DFT results

Crystal; Symmetry; System; Theory; Remark; Result
Hg₂OsCl₈; C2/m; -; r²SCAN+rVV10; -; "hole effective mass at 8° from the normal to the bc plane 2.2 m0; effective mass of holes at 8° to the c-axis 6.4 m0; hole effective mass along b 10 m0"
KLiTl₂Cl₈; I-4; -; r²SCAN with spin–orbit coupling; -; "valence-band spin-splitting energy 0.00 meV; magnitude of the conduction-band spin splitting 0.00 meV"
Ca₃Cu₂Zn₂As₄; P-3m1; -; r2SCAN meta-GGA; -; B_0 68 GPa
Ag₂MnGeS₄; I-4; -; r2SCAN meta-GGA; -; "rms displacement of S along c at 298 K 0.135 Å; rms vibrational amplitude of sulfur in a direction perpendicular to c at 298 K 0.123 Å"
WRh₄Zn₃; P4/mmm; -; r2SCAN meta-GGA; -; density of electronic states at ε_F 0.28 per eV per atom
Pt₃Te₂; R32; -; r²SCAN+rVV10; with spin-orbit coupling; decomposition energy (negative if stable) 83 meV atom⁻¹
Sn₀.₃₆₇Zn₀.₆₃₃O; P6₃mc; random substitutional alloy; r2SCAN meta-GGA; The cell didn't keep the structure that is given, since its atoms moved up to 1.8 Å from their sites, the atoms of one kind of site moved 0.42 Å together and it was strained by 6%, so its values are those of a distorted form; formation energy from the elements -1.39 eV per atom
monolayer Bi2Te3 on Pd(100); -; -; r²SCAN+rVV10; the sheet didn't stay whole; "work of adhesion W_adh for rigid separation 2.901 J m⁻²; height of the monolayer above the substrate surface 1.941 Å; WF of the contact 5.151 eV; shift of the vacuum level caused by the 2D overlayer -0.432 eV"
ScCoIrB₂; I-4m2; -; r2SCAN meta-GGA; -; density of electronic states at ε_F 0.37 per eV per atom
Sr3MgPtO6; R-3c; F on O's site; r²SCAN with HSE06 band edges; -; "trap level E_t − E_v (0/+1) 2.20 eV; trap depth E_c − E_t (0/+1) 2.29 eV; trap level E_t − E_v (-1/0) 2.58 eV; trap depth E_c − E_t (-1/0) 1.91 eV"
Zr3BS2; C2/m; -; r2SCAN meta-GGA; -; "Zr 4d electron count per atom (filled states) 3.0; DOS-weighted average of E − E_F over occupied Zr 4d states -3.31 eV; B 2p electron count per atom (filled states) 2.6; DOS-weighted average of E − E_F over occupied B 2p states -2.46 eV; S 3p electron count per atom (filled states) 4.6; DOS-weighted average of E − E_F over occupied S 3p states -5.52 eV"
Sr₂Ni(SeO₃)₃; P-1; -; HSE06 hybrid DFT; -; highest Ni on-site moment magnitude within atom-centered spheres 1.72 μB